Simulation summary

crystal & space group & system & functional & computed E$_{gap}$ [eV] \\
\hline
Sr$_2$PtO$_4$ & Cmmm, #65 & lattice fixed to that of Ca$_2$PtO$_4$ & evGW0@r2SCAN & 3.1 \\